Simulation summary

We ran r²SCAN on SnPt4Ti4Si3 (space group #121) and found that its formation enthalpy is -1.01 eV per atom.